Computed values

HISS+SOC gives Li2LaBiTe4 [P2/m, monoclinic] a unit cell volume of 244.8 Å³ and a number of formula units Z of 1.

r²SCAN predicts that FeNi3Si2 [P-6m2, hexagonal] has a cell volume of 65.07 Å³, a number of formula units Z of 1 and a volume per atom of 10.85 Å³.

GGA-PBE gives GeSi7 [Fmm2] a cell volume V of 668.4 Å³ and a number of formula units Z of 4.

PET-OMAD-S (machine-learned potential) predicts that CoAuInBi [Pmn21] has a unit cell volume (8 atoms) of 159.4 Å³.

PET-OMat-S (machine-learned potential) gives Al5Ga3P2Sb6 [Pm, monoclinic] a cell volume of 444.3 Å³, a number of formula units Z of 1 and a volume per atom of 27.77 Å³.

r2SCAN+D3(BJ)-ATM gives chalcopyrite MgSiP2 [I-42d, tetragonal] a volume of the conventional unit cell of 329.9 Å³, a number of formula units Z of 4 and a volume per atom of 20.62 Å³.

GGA-PBEsol predicts that Li2MgZrSeS3 [Pm, monoclinic] has a unit-cell volume of 144.0 Å³, a number of formula units Z of 1 and a volume per atom of 18.00 Å³.

PBEsol, at 300 K with vibrations, on the crystal relaxed again in that gives CuSe3Br [Pmna, orthorhombic] a cell volume (Z = 4) of 503.4 Å³.

r2SCAN+U gives CsRb2NpF6 [C2/m, monoclinic] a volume of the unit cell of 481.2 Å³, a number of formula units Z of 2 and a volume per atom of 24.06 Å³.

GFN1-xTB (tight binding) gives AlB3P4 [Imm2, orthorhombic] a conventional cell volume (16 atoms) of 300.5 Å³.

GGA-PBE predicts that Ni3Fe [Pmmn, orthorhombic] has a unit cell volume of 88.73 Å³, a number of atoms in the cell of 8 and a volume per atom of 11.09 Å³.

r²SCAN predicts that RaAu2S2 [I41/amd, tetragonal] has a volume of the conventional unit cell of 573.6 Å³ and a number of formula units Z of 4.

r²SCAN predicts that HfSi2N4 [Pnma, orthorhombic] has a cell volume of 329.6 Å³ and a number of atoms in the cell of 28.

r²SCAN predicts that MnP-type NiSi [Pnma, orthorhombic] has a volume of the conventional unit cell of 95.13 Å³ and a number of formula units Z of 4.

r²SCAN gives HgZn3Te4 [Pmn21] a volume of the unit cell of 482.1 Å³ and a number of formula units Z of 2.

MS2 gives hexagonal Sc3In a unit-cell volume (Z = 2) of 183.8 Å³ and a volume per atom of 22.97 Å³.

SevenNet-l3i5+D3(BJ) (machine-learned potential) gives RbPS3 [Immm, orthorhombic] a conventional cell volume (20 atoms) of 531.2 Å³.

PBE+D3(BJ) gives SnGeS2Se2 [Pm, monoclinic] a unit-cell volume of 134.5 Å³ and a number of formula units Z of 1.

rigid-ion Morse (force field) gives BaZrO3 [I4/mcm] (remark: doubtful) a conventional cell volume (Z = 4) of 295.6 Å³ and a volume per atom of 14.78 Å³.

LDA gives γ-TiAl [P4/mmm, tetragonal] a conventional cell volume (2 atoms) of 30.72 Å³.

GGA-PBEsol gives SbAlO2S [P4mm, tetragonal] a volume of the conventional unit cell of 72.67 Å³, a number of atoms in the cell of 5 and a volume per atom of 14.53 Å³.

HSE06 predicts that CaZnSi [I41md, tetragonal] has a unit cell volume of 258.8 Å³, a number of formula units Z of 4 and a volume per atom of 21.57 Å³.

r²SCAN predicts that TmMn6GaGe5 [Cmm2] has a unit cell volume (26 atoms) of 396.8 Å³.

HSE12s predicts that Ca2Co2Ge2C [C2/m, monoclinic] has a unit cell volume (Z = 2) of 233.9 Å³.